Ca3Be3Te2O12 in Ia-3d, no. 230 | r2SCAN | shear modulus 99 GPa | Young's modulus (Y) 244 GPa
cubic Laves phase YbFe2 | r2SCAN | average Bader volume per Yb atom 15.7 Å3 | average Bader volume per Fe atom 17.1 Å3
C28H28Cl6Fe2N4O2S2 in P-1, no. 2 | r2SCAN+rVV10 shifted to the HSE06 gap | n (λ = 589 nm, E at 31° to c) 1.79 | real part of the refractive index at 589 nm with the electric field 33° off the b axis 1.80 | real part of the refractive index at 589 nm with the electric field 61° off the b axis 1.89
ZrAuIn in P63mc, no. 186 | HSE06 (remark: doubtful: it includes the strain energy of another functional's geometry) | E_f -0.5 eV per atom
Fe2NiSn3 in Cmmm, double counting: fixed, bands: pbesol, kelvin: 600 | PBEsol+DMFT at 600 K with a fixed double counting | magnetic-ion character at the poorer band edge in DMFT, set to 0 if gapless or if a wide band determines the gap 0.00 %
ZrTe in P4/nmm, +2.4% biaxial strain in the (001) plane | vdW-DF3-opt1 (remark: doubtful) | lowest q = 0 optical phonon frequency ν_opt (minus sign if imaginary) 45.11 cm-1
MoN in Pm-3m | WC | density of states within about 0.2 eV of the Fermi energy 0.399 states/eV per atom
Rb2LiVO4 in Cmc21, no. 36 | r2SCAN | C11 84.7 GPa | C12 20.6 GPa | C13 17.9 GPa | C22 53.6 GPa | C23 27.6 GPa | C33 75.1 GPa
monoclinic ZrO2 in P21/c, Ca on Zr's site next to a vacancy of O | HSE06 | E(-/0) - E_VBM 4.23 eV | E_CBM - E(-/0) 0.98 eV | E(2-/-) - E_VBM 4.84 eV | E_CBM - E(2-/-) 0.36 eV
CaFeRuSi2 in I-4m2, no. 119 | r2SCAN | net magnetization 0.33 T | spin polarization P at the Fermi energy -17 %
ordered Hf0.5Ti0.5O2 in I41/a, no. 88 | r2SCAN shifted to the HSE06 gap | refractive index n (λ → ∞) 2.20 | electronic dielectric constant 4.85 | n at 589 nm 2.25 | static electronic birefringence 0.150 | Δn at 589 nm 0.165 | Abbe number V_d 34 [observed: Hf0.5Ti0.5O2 (orthorhombic, Pbcn): refractive index = 2.08 (film, at 550 nm, as deposited, XPS Hf:Ti 0.48:0.52)]
SrAg2GeS4 in Ama2, no. 40 | r2SCAN | mass density 4.66 g/cm^3 | energy above the convex hull of competing phases -20 meV per atom | cohesive energy of the solid 3.79 eV per atom [observed: SrAg2GeS4 (tetragonal, I-42m): density = 4.688 g/cm³ (calculated from X-ray cell)]